DFT results

## CuScAs2 (P4/nmm, no. 129)
DFT-r2SCAN results
small-sphere absorption in water over the 400–700 nm range: 14 μm²/μm³
small-sphere absorption in water over the 700–1350 nm range: 5.0 μm²/μm³

## Zr2CaN3 (Immm, no. 71)
DFT-r2SCAN results
small-sphere absorption in water over the 400–700 nm range: 11 μm²/μm³
small-sphere absorption in water over the 700–1350 nm range: 13 μm²/μm³

## YAg8Zn4 (I4/mmm)
DFT-r2SCAN results
small-sphere absorption in water over the 400–700 nm range: 25 μm²/μm³
small-sphere absorption in water over the 700–1350 nm range: 2.4 μm²/μm³

## AuBaSi (P213, no. 198)
DFT-r2SCAN results
small-sphere absorption in water over the 400–700 nm range: 13 μm²/μm³
small-sphere absorption in water over the 700–1350 nm range: 7.0 μm²/μm³

## Ag2MgLa3 (P4/mmm, no. 123)
DFT-r2SCAN results
small-sphere absorption in water over the 400–700 nm range: 25 μm²/μm³
small-sphere absorption in water over the 700–1350 nm range: 6.2 μm²/μm³

## Ga2Au8Cu (C2/m, no. 12)
DFT-r2SCAN results
small-sphere absorption in water over the 400–700 nm range: 21 μm²/μm³
small-sphere absorption in water over the 700–1350 nm range: 3.6 μm²/μm³

## GeP4 (P21/c, no. 14)
DFT-r2SCAN results
small-sphere absorption in water over the 400–700 nm range: 9.6 μm²/μm³
small-sphere absorption in water over the 700–1350 nm range: 3.6 μm²/μm³

## GaNiSr (C2/m, no. 12)
DFT-r2SCAN results
small-sphere absorption in water over the 400–700 nm range: 23 μm²/μm³
small-sphere absorption in water over the 700–1350 nm range: 6.8 μm²/μm³

## InAu2Sb (Pm, no. 6)
DFT-r2SCAN results
small-sphere absorption in water over the 400–700 nm range: 9.5 μm²/μm³
small-sphere absorption in water over the 700–1350 nm range: 2.1 μm²/μm³

## SnIrRuZr (I-4m2, no. 119)
DFT-r2SCAN results
small-sphere absorption in water over the 400–700 nm range: 7.7 μm²/μm³
small-sphere absorption in water over the 700–1350 nm range: 4.6 μm²/μm³

## GaPdIrHf (I-4m2, no. 119)
DFT-r2SCAN results
small-sphere absorption in water over the 400–700 nm range: 10 μm²/μm³
small-sphere absorption in water over the 700–1350 nm range: 3.4 μm²/μm³

## AlMg3Ca4 (P4/mmm, no. 123)
DFT-r2SCAN results
small-sphere absorption in water over the 400–700 nm range: 31 μm²/μm³
small-sphere absorption in water over the 700–1350 nm range: 7.6 μm²/μm³

## Hf4C2BiTe (P-6m2, no. 187)
DFT-r2SCAN results
small-sphere absorption in water over the 400–700 nm range: 19 μm²/μm³
small-sphere absorption in water over the 700–1350 nm range: 5.4 μm²/μm³

## Al3MgBa (I-4m2, no. 119)
DFT-r2SCAN results
small-sphere absorption in water over the 400–700 nm range: 12 μm²/μm³
small-sphere absorption in water over the 700–1350 nm range: 5.4 μm²/μm³

## AlZnCa6 (I4/mmm, no. 139)
DFT-r2SCAN results
small-sphere absorption in water over the 400–700 nm range: 51 μm²/μm³
small-sphere absorption in water over the 700–1350 nm range: 5.1 μm²/μm³

## Zn5Pt6Sc (Cmmm, no. 65)
DFT-r2SCAN results
small-sphere absorption in water over the 400–700 nm range: 16 μm²/μm³
small-sphere absorption in water over the 700–1350 nm range: 5.4 μm²/μm³